compound	symmetry	functional	result
Tm3S2	R-3m	r2SCAN	unit cell volume (hexagonal axes, 15 atoms) 339.0 Å³
Ra2LaBiO6	R3, No. 146	r2SCAN	unit cell volume (hexagonal axes, 30 atoms) 563.1 Å³; volume per atom 18.77 Å³
Pd2PtSn4	C2/m	r2SCAN	unit cell volume (14 atoms) 289.2 Å³
Pt4NiPd3Si8	Pm, No. 6	PET-OMat-S (machine-learned potential)	unit cell volume (16 atoms) 237.7 Å³
MnFeIn2	P4/mmm, No. 123	r2SCAN	unit cell volume 69.48 Å³; number of formula units Z 1; volume per atom 17.37 Å³
LuFeGa5	P4/mmm, No. 123	PET-OMat-S (machine-learned potential)	unit cell volume (Z = 1) 119.5 Å³
TlNiS	I41/a	r2SCAN+rVV10	unit cell volume 931.7 Å³; number of atoms in the cell 48
TiRh2Sn	Immm, No. 71	r2SCAN+SOC	unit cell volume (8 atoms) 124.1 Å³; volume per atom 15.51 Å³
ordered RuP0.5As0.5	Pmc2_1, No. 26	PBE	unit cell volume 117.8 Å³; number of atoms in the cell 8; volume per atom 14.73 Å³
Pb2H3I	P-3m1, No. 164	r2SCAN	unit cell volume (Z = 1) 117.2 Å³
Cs4Mo3Re2O18	C2/c, No. 15	r2SCAN	unit cell volume (108 atoms) 2245 Å³
Hf3Pb	Pm-3m	revTPSS	unit cell volume 86.25 Å³; number of formula units Z 1
wurtzite magnesium selenide	-	r2SCAN	unit cell volume (4 atoms) 105.2 Å³; volume per atom 26.30 Å³
CePdIn4	Cmcm, No. 63	r2SCAN+rVV10	unit cell volume 561.4 Å³; number of atoms in the cell 24; volume per atom 23.39 Å³
Rb3MnRh2Hf4O14	P-1	r2SCAN	unit cell volume 399.6 Å³; number of atoms in the cell 24
rock-salt scandium monophosphide	Fm-3m, No. 225	r2SCAN+D3(BJ)-ATM	unit cell volume (8 atoms) 148.6 Å³
cuprite red copper oxide	-	MACE-MPA-0 (machine-learned potential)	unit cell volume (6 atoms) 79.05 Å³; volume per atom 13.17 Å³
NbAgCu4	F-43m, No. 216	HSE06	unit cell volume 325.4 Å³; number of atoms in the cell 24
Ga8P6AsSb	Cm	GFN1-xTB (tight binding)	unit cell volume (32 atoms) 748.2 Å³
Co2Al3Ni3	Pm, No. 6	PBEsol	unit cell volume (Z = 1) 91.23 Å³
Sr2ReRhO6	R-3	r2SCAN	unit cell volume (hexagonal axes, 30 atoms) 373.6 Å³
LaY3Se4	Pm-3m, No. 221	LDA	unit cell volume (Z = 1) 189.6 Å³; volume per atom 23.70 Å³
ordered In0.2Al0.8P0.6As0.4	R3m, No. 160	LDA	unit cell volume (hexagonal axes, 30 atoms) 655.8 Å³
CsNbWO6	Cc, No. 9	r2SCAN	unit cell volume (Z = 4) 567.4 Å³; volume per atom 15.76 Å³
cubic calcium zirconium hexafluoride	Fm-3m, No. 225	PBE	unit cell volume (Z = 4) 637.4 Å³
Zr3Pd2Si4	C2/m, No. 12	r2SCAN-L	unit cell volume 301.3 Å³; number of formula units Z 2
K2Ag3InTe4	P4_2/mcm, No. 132	HSEsol	unit cell volume 603.8 Å³; number of atoms in the cell 20; volume per atom 30.19 Å³
Cu3GeO4	Pmn2_1, No. 31	PBEsol	unit cell volume 181.6 Å³; number of formula units Z 2
NiLuZn	P-62m, No. 189	HISS	unit cell volume 154.2 Å³; number of formula units Z 3
Na3ClBr2	P-3m1, No. 164	HSEsol+SOC	unit cell volume 146.6 Å³; number of atoms in the cell 6
BaLa3Pd	Pm-3m, No. 221	mBEEF	unit cell volume 204.4 Å³; number of atoms in the cell 5; volume per atom 40.88 Å³
ordered Hf0.75Zr0.25Se2	P-42m, No. 111	SevenNet-0 (machine-learned potential)	unit cell volume (12 atoms) 283.3 Å³; volume per atom 23.61 Å³